{"formula": "GdHCl", "sg": "R-3m", "xc": "r²SCAN+rVV10", "unit cell volume (hexagonal axes) [Å³]": 342.7, "number of formula units Z": 6}
{"formula": "Ru-Fe-Sn compound RuFe3Sn4", "sg": "R3", "xc": "PET-OMat-S (machine-learned potential)", "unit cell volume (hexagonal axes) [Å³]": 413.1, "number of formula units Z": 3}
{"formula": "Co5BiO8", "sg": "R-3m", "xc": "PBE+U", "cell volume V (hexagonal axes, Z = 3) [Å³]": 488.0}
{"formula": "ZrGeO4", "sg": "Cmmm", "xc": "DFT-r2SCAN", "volume of the unit cell [Å³]": 133.8, "number of atoms in the cell": 12}
{"formula": "B2 NiBe", "xc": "DFT-r2SCAN", "unit cell volume (2 atoms) [Å³]": 17.34}
{"formula": "Sn2Si5C", "sg": "I-4", "xc": "PBE0", "unit cell volume [Å³]": 314.3, "number of atoms in the cell": 16}
{"formula": "Sc-Ga compound Sc3Ga", "sg": "Pm-3m", "xc": "DFT-r2SCAN", "cell volume (4 atoms) [Å³]": 83.80}
{"formula": "InSbO2F4", "sg": "P21/c", "xc": "r²SCAN+rVV10", "volume of the unit cell (16 atoms) [Å³]": 202.7}
{"formula": "Co2PtNiAl2", "sg": "P-4m2", "xc": "PET-OMat-S (machine-learned potential)", "conventional cell volume (6 atoms) [Å³]": 86.14}
{"formula": "copper manganese titanium sulfide Cu2MnTiS4", "sg": "I-42m", "xc": "DFT-PBEsol", "remark": "not the ground state", "cell volume [Å³]": 296.3, "number of atoms in the cell": 16}
{"formula": "reidite (ZrSiO4)", "sg": "I41/a", "xc": "DFT-r2SCAN", "cell volume (24 atoms) [Å³]": 236.6}
{"formula": "Li2C6I", "sg": "R3m", "xc": "r²SCANh", "volume of the unit cell (hexagonal axes, 27 atoms) [Å³]": 346.7}
{"formula": "rubidium lithium thorium oxide Rb2Li2ThO4", "sg": "C2/m", "xc": "DFT-HSE06", "unit cell volume [Å³]": 309.3, "number of formula units Z": 2}
{"formula": "SnPbZrTiO6", "sg": "Pmm2", "xc": "MACE-MPA-0 (machine-learned potential)", "remark": "doubtful: it relaxed to a cell whose proportions differ from the given one's by over 8%", "cell volume [Å³]": 150.7, "number of atoms in the cell": 10}
{"formula": "Th-Cu-Pb compound ThCu2Pb2", "sg": "P4/nmm", "xc": "r²SCAN+SOC", "unit cell volume [Å³]": 220.8, "number of formula units Z": 2}
{"formula": "Ga3AlP3Sb", "sg": "Pmm2", "xc": "DFT-PBEsol", "unit cell volume [Å³]": 176.5, "number of atoms in the cell": 8}